First-principles data

Formula  Symmetry  Functional  Remark  Result
CsCl-type CdTm  No. 221  revPBE+D3  -  cell volume (2 atoms) 48.08 Å³; volume per atom 24.04 Å³
intermetallic FeCoPtNi  No. 47  PET-OMat-S (machine-learned potential)  -  cell volume (4 atoms) 49.57 Å³
silver barium iron nitride AgBa2Fe2N3  No. 9  PBEsol  -  cell volume (Z = 4) 538.6 Å³
Zr3TaO3NS4  P21  r²SCAN  -  cell volume (Z = 2) 366.7 Å³; volume per atom 15.28 Å³
Al2NP  No. 160  LDA  -  cell volume (hexagonal axes, Z = 3) 175.4 Å³
platinum sulfide PtS2  No. 164  PBE+D3(BJ)  -  cell volume (3 atoms) 51.75 Å³; volume per atom 17.25 Å³
SrGaP2O8  C2/m  r²SCAN  -  cell volume (24 atoms) 304.0 Å³; volume per atom 12.66 Å³
KSbTe2  No. 166  rSCAN  -  cell volume (hexagonal axes) 429.1 Å³; number of atoms in the cell 12
intermetallic Ti2Ta5Hf  No. 139  optB88-vdW  -  cell volume (16 atoms) 290.9 Å³; volume per atom 18.18 Å³
cobalt titanium fluoride CoTiF6  No. 225  PBEsol  not the ground state  cell volume 458.9 Å³; number of formula units Z 4; volume per atom 14.34 Å³
intermetallic EuNiGaAl3  No. 63  r²SCAN  -  cell volume 422.9 Å³; number of atoms in the cell 24
CaCo2Ga  R-3m  r²SCAN  -  cell volume (hexagonal axes) 226.0 Å³; number of atoms in the cell 12
NbB4N4  P3m1  PBE  -  cell volume (9 atoms) 65.34 Å³
copper plutonium zirconium sulfide CuPuZrS4  No. 74  r²SCAN  -  cell volume (28 atoms) 622.7 Å³
MoSSe  P-3m1  PBE+D3(BJ)  -  cell volume 221.6 Å³; number of formula units Z 4
Na4MgIn(PO4)3  R3c  HSE06  -  cell volume (hexagonal axes, Z = 6) 1527 Å³
GaInSeTe  No. 69  PET-MAD-S 1.6 (machine-learned potential)  -  cell volume (32 atoms) 919.4 Å³
CoLu8Ge3O20  No. 1  r²SCAN  -  cell volume (Z = 1) 428.2 Å³; volume per atom 13.38 Å³
copper neptunium selenide CuNpSe2  No. 14  r²SCAN  -  cell volume 356.2 Å³; number of formula units Z 4
intermetallic TaMnIrRh  No. 119  PET-OMat-S (machine-learned potential)  doubtful: it relaxed to a cell whose proportions differ from the given one's by over 8%  cell volume (8 atoms) 120.4 Å³; volume per atom 15.05 Å³
Pt2GeSi  No. 26  PBEsol  -  cell volume 252.1 Å³; number of formula units Z 4
lithium calcium osmium oxide LiCa3OsO6  No. 167  r2SCAN+D3  -  cell volume (hexagonal axes) 786.1 Å³; number of formula units Z 6; volume per atom 11.91 Å³
strontium titanium tin oxide Sr2TiSnO6  No. 87  LDA+U  -  cell volume 247.3 Å³; number of atoms in the cell 20
Mn11ScGe11O36B  No. 1  HSE06  -  cell volume 706.8 Å³; number of atoms in the cell 60
Al3PAs2  No. 44  GFN1-xTB (tight binding)  -  cell volume (12 atoms) 257.9 Å³; volume per atom 21.49 Å³
Sb4S2TeSeCl4  No. 8  r2SCAN+D3(BJ)  -  cell volume (24 atoms) 688.6 Å³
Al4P3N  No. 215  GFN1-xTB (tight binding)  -  cell volume 153.3 Å³; number of formula units Z 1
cesium zinc cadmium arsenide Cs2ZnCdAs2  No. 115  r²SCAN  -  cell volume 182.5 Å³; number of formula units Z 1; volume per atom 30.41 Å³
intermetallic PdCuZn2  No. 123  r²SCAN  -  cell volume (4 atoms) 52.92 Å³
lanthanum nickel oxide La4NiO8  No. 65  r2SCAN+U  -  cell volume (26 atoms) 358.5 Å³; volume per atom 13.79 Å³
intermetallic Ta5Nb3Pt2  No. 38  r2SCAN+D3(BJ)+SOC  -  cell volume 342.8 Å³; number of formula units Z 2
intermetallic YAu3  No. 59  PBEsol  -  cell volume 153.2 Å³; number of atoms in the cell 8